DFT results

Q: What does PBEsol+DMFT give for RhRuLaSiP (C2)?
A: The electronic heat capacity coefficient γ is 5.470 mJ/(mol K²).

Q: What does r2SCAN give for Ta5Mo4Ir (P4/mmm)?
A: The energy above hull is 58 meV/atom, the cohesive energy is 7.24 eV/atom, the states at Fermi level is 0.50 per eV per atom, the unenhanced Sommerfeld coefficient is 11.8 mJ/(mol K²), the density is 14.85 g/cm³ and the formation energy with spin-orbit coupling is -0.305 eV/atom.